CsTmCdTe₃ [Cmcm, no. 63], (011) surface plane, outermost layer Cd, subsurface Te, from the bulk band edges; HSE (remark: 4f levels left out); surface ionization energy 4.96 eV